{"compound": "Ge3H", "space_group": "R-3m, #166", "method": "r2SCAN+rVV10", "electron effective mass m* [m_e]": 0.11}
{"compound": "ScCuCaSrO3S", "space_group": "P4/nmm, #129", "system": "(101) slab", "method": "r2SCAN meta-GGA", "surface formation energy [J/m2]": 0.9}
{"compound": "TaLa5N6", "space_group": "C2/m, #12", "method": "r2SCAN meta-GGA", "main component Vzz of the EFG tensor at Ta [×10²¹ V/m²]": 9.47, "asymmetry parameter of the electric field gradient at Ta": 0.04, "magnitude of e²qQ/h at the Ta site [MHz]": 726, "highest ν_NQR(Ta) [MHz]": 156}
{"compound": "HgAg2F8", "space_group": "P4/mcc, #124", "method": "r2SCAN meta-GGA", "magnetic moment per atom [μB/atom]": 0.0}
{"compound": "UCu3K2S5", "space_group": "Cmcm, #63", "system": "300 K", "method": "r2SCAN meta-GGA", "50% quantile of the κL-weighted phonon frequency distribution [1/cm]": 48, "90% quantile of the κL-weighted phonon frequency distribution [1/cm]": 78}
{"compound": "Ga2Pd2Sc", "space_group": "P-3m1, #164", "method": "PET-OMAD-S (machine-learned potential)", "lowest ω_opt(Γ) (< 0 if imaginary) [1/cm]": 103.7}
{"compound": "Cu3RbO2", "space_group": "P-3m1, #164", "method": "r2SCAN meta-GGA", "energy separation between the two highest valence bands [eV]": 0.00}
{"compound": "CdYCsF6", "space_group": "Imma, #74", "method": "r2SCAN meta-GGA", "energy above the ground-state hull [meV per atom]": 92, "atomization energy per atom [eV/atom]": 4.66, "mass density [g/cm³]": 3.90}
{"compound": "monolayer PtS2 on HfSiS", "method": "r2SCAN+rVV10", "rigid work of separation [J/m2]": 0.294, "interfacial separation d_int [Å]": 3.196, "contact work function [eV]": 4.729, "vacuum level shift on adding the 2D layer [eV]": 0.240}
{"compound": "trigonal GST225", "system": "electrons in the conduction band", "method": "r2SCAN with spin–orbit coupling", "remark": "The undoped crystal's own electrons and holes change the coefficient by 10 μV/K or more up to 10¹⁹ per cm³ at 300 K, up to 10²⁰ at 600 K and up to 10²¹ at 900 K, and the second set's often at heavier doping and lower temperature too. Those values, of which some even have their sign reversed, hang on the gap, and on giving electrons and holes the same relaxation time. r2SCAN usually makes a gap too narrow. HSE06 gives these bands a gap of 0.09 eV", "S (300 K, doping 1e+18 cm⁻³) [μV/K]": 50, "S (300 K, doping 1e+19 cm⁻³) [μV/K]": -80, "S (300 K, doping 1e+20 cm⁻³) [μV/K]": -165, "S (300 K, doping 1e+21 cm⁻³) [μV/K]": -40}
{"compound": "GeAs2O4", "space_group": "P21/c", "system": "interstitial H", "method": "DD-RSH-CAM", "remark": "further charges may be stable", "transition level (+/−) above Ev [eV]": 2.64, "transition level (+/−) below Ec [eV]": 2.36}
{"compound": "MnAl2O5", "space_group": "C2/c", "method": "HSE06 hybrid DFT", "V/N [Å3/atom]": 9}
{"compound": "Y7Ru2Bi2", "space_group": "Imm2", "method": "r2SCAN meta-GGA", "E_form [eV/atom]": -0.5}
{"compound": "CuLaSe2", "space_group": "P3m1, #156", "method": "r2SCAN+rVV10", "energy above the ground-state hull [meV per atom]": 113, "atomization energy per atom [eV/atom]": 4.88, "mass density [g/cm³]": 5.94, "observed": "CuLaSe2 (monoclinic, P21/c): density = 6.65 g/cm³ (X-ray)"}
{"compound": "BaBiAuTe3", "space_group": "P21/m", "method": "r2SCAN+rVV10", "E_form [eV/atom]": -0.8}
{"compound": "Zn3AgBa2Sb4", "space_group": "C222, #21", "system": "Sb-site Pb (Pb(Sb)) (site 1 of 3), 1 in every 12 substituted", "method": "optB88-vdW", "density of states within about 0.4 eV of the Fermi energy [states/eV per atom]": 0.267}
{"compound": "Al3MnCa3Si2", "space_group": "P-62m, #189", "method": "r2SCAN meta-GGA", "reflectivity (450 nm) [%]": 51, "reflectivity (550 nm) [%]": 53, "reflectivity (633 nm) [%]": 48, "reflectivity (650 nm) [%]": 47}
{"compound": "calcium silicon nitride", "space_group": "Pbca, #61", "system": "Si monovacancy (V(Si)), on the 8c site with fractional coordinates (0.18, 0.23, 0.44)", "method": "r2SCAN with HSE06 band edges", "transition level (4+/3+) above Ev [eV]": 1.47, "transition level (4+/3+) below Ec [eV]": 3.28}
{"compound": "zinc aluminum sulfide", "space_group": "Fd-3m, #227", "system": "S monovacancy (V(S))", "method": "r2SCAN with HSE06 band edges", "remark": "further charges may be stable", "zero-phonon energy for hole capture at a centre of charge 0 [eV]": 1.98, "dFC (hole capture, initial charge state 0) [eV]": 1.29, "mean phonon energy of the q → q + 1 hole-capture transition with q = 0 [meV]": 20, "lower bound on the electron–phonon coupling strength (Huang–Rhys S) for hole capture at defect charge 0": 64.1, "classical barrier for nonradiative hole capture in charge state 0 [eV]": 0.09, "PL peak position for radiative hole capture by the 0 charge state [eV]": 0.69}
{"compound": "InNbCu4", "space_group": "F-43m", "method": "MACE-MPA-0 (machine-learned potential)", "lowest ω_opt(Γ) (< 0 if imaginary) [1/cm]": 70.74}
{"compound": "RuIr7", "space_group": "Fm-3m", "system": "neutral Ru vacancy, 32-atom cell, Ir-rich", "method": "OFR2", "remark": "doubtful: it includes the strain energy of another functional's geometry", "E_f [eV]": 1.3}
{"compound": "V4MnSe8", "space_group": "F-43m, #216", "system": "300 K", "method": "r2SCAN meta-GGA", "median mean free path Λ of thermal energy carriers [nm]": 140, "thermal-conductivity-weighted median phonon group velocity [km s⁻¹]": 2.3, "median τph (heat carriers) [ps]": 48}
{"compound": "C", "space_group": "Fd-3m", "system": "Sn on C's site next to Sn on C's site", "method": "HSE06 hybrid DFT", "remark": "Sn_C–Sn_C(+2) may not be converged", "E_bind for Fermi energy at the valence band edge (positive = bound) [eV]": -1.38}
{"compound": "PbNbF7", "space_group": "P21/m", "method": "r2SCAN meta-GGA", "energy above the ground-state hull [meV per atom]": 0.0, "atomization energy per atom [eV/atom]": 4.86, "mass density [g/cm³]": 5.92, "ΔHf (incl. SOC) [eV/atom]": -3.105}